Computed values

crystal; space group; method; remark; result
intermetallic BaMg2Pb2; No. 129; DFT (PBE); -; "volume of the conventional unit cell 313.2 Å³; number of formula units Z 2"
LiNbO3-type MgTiO3; -; SevenNet-l3i5 (machine-learned potential); -; volume of the conventional unit cell (hexagonal axes, Z = 6) 316.0 Å³
iron oxide FeO; No. 38; r²SCAN+U; -; volume of the conventional unit cell (Z = 10) 352.4 Å³
beryllium sulfide BeS; No. 186; DFT (r2SCAN); -; volume of the conventional unit cell (Z = 4) 115.9 Å³
iron titanium silicide FeTi2Si2; No. 127; DFT (r2SCAN); doubtful; "volume of the conventional unit cell 140.2 Å³; number of atoms in the cell 10; volume per atom 14.02 Å³"
rubidium strontium thallium iodide RbSr2TlI6; No. 146; PET-OMAD-S+D3(BJ) (machine-learned potential); -; "volume of the conventional unit cell (hexagonal axes, 30 atoms) 1321 Å³; volume per atom 44.03 Å³"
intermetallic CsMgBi; No. 194; r²SCAN+rVV10; -; volume of the conventional unit cell (Z = 2) 254.2 Å³
intermetallic Mn3Ni4Ga; No. 123; DFT (r2SCAN); -; volume of the conventional unit cell (8 atoms) 98.08 Å³
Mg2La2Sb2O; No. 139; hybrid DFT (HSE06); -; volume of the conventional unit cell (Z = 2) 325.6 Å³
NbP2; C2/m; DFT (PBEsol); -; "volume of the conventional unit cell (12 atoms) 187.2 Å³; volume per atom 15.60 Å³"
LiCuGa2Se2S2; C2; r²SCAN+rVV10; -; volume of the conventional unit cell (Z = 2) 326.9 Å³
gamma-Ca2SiO4; No. 62; r²SCAN+D3(BJ); -; "volume of the conventional unit cell 379.2 Å³; number of formula units Z 4"
MnP-type ZrTe; No. 62; hybrid DFT (HSE06); -; "volume of the conventional unit cell 193.8 Å³; number of formula units Z 4"
tantalum titanium carbide Ta4TiC5; No. 71; MACE-MPA-0 (machine-learned potential); -; "volume of the conventional unit cell 219.3 Å³; number of formula units Z 2"
intermetallic Ba3Au; No. 71; DFT (r2SCAN); -; volume of the conventional unit cell (Z = 2) 438.6 Å³
S; No. 154; PET-OMat-S+D3(BJ) (machine-learned potential); doubtful: it relaxed to a cell whose proportions differ from the given one's by over 8%; "volume of the conventional unit cell (9 atoms) 209.7 Å³; volume per atom 23.30 Å³"
barium palladium phosphide BaPd2P2; No. 139; DFT (r2SCAN); -; "volume of the conventional unit cell 189.8 Å³; number of atoms in the cell 10; volume per atom 18.98 Å³"
Sr4O2(SO4)S; P1; DFT (r2SCAN); -; "volume of the conventional unit cell (72 atoms) 1272 Å³; volume per atom 17.67 Å³"
thallium silver molybdenum selenide Tl2Ag2Mo9Se11; No. 15; hybrid DFT (HSE06); -; "volume of the conventional unit cell 2116 Å³; number of formula units Z 4; volume per atom 22.04 Å³"
Cs6TeI2; Fm-3m; DFT (PBE); -; volume of the conventional unit cell (36 atoms) 2844 Å³
niobium tin selenide Nb2SnSe6; No. 164; rev-vdW-DF2; -; "volume of the conventional unit cell (9 atoms) 215.0 Å³; volume per atom 23.89 Å³"
lithium carbide LiC; No. 71; PET-OMAD-S+D3(BJ) (machine-learned potential); -; "volume of the conventional unit cell (Z = 4) 86.90 Å³; volume per atom 10.86 Å³"
Mn2Mo3O8; P63mc; LAK; -; "volume of the conventional unit cell (Z = 2) 304.7 Å³; volume per atom 11.72 Å³"
lithium silver fluoride LiAgF4; No. 14; r²SCAN+D3(BJ); -; "volume of the conventional unit cell 301.3 Å³; number of atoms in the cell 24"